Calculated properties

Crystal, Symmetry, System, Functional, Result
Mn0.75Sc0.25Pd, P4/mmm, random alloy, r2SCAN meta-GGA, mean nearest neighbour distances (Mn–Mn) 2.88 Å; mean nearest neighbour distances (Mn–Sc) 2.97 Å; mean nearest neighbour distances (Mn–Pd) 2.75 Å; mean nearest neighbour distances (Sc–Sc) 3.11 Å; mean nearest neighbour distances (Sc–Pd) 2.76 Å
Ga₀.₆₂₅Fe₀.₃₇₅P, F4̄3m, random solid solution, r2SCAN meta-GGA, mean nearest neighbour distances (Ga–P) 2.36 Å; mean nearest neighbour distances (Fe–P) 2.32 Å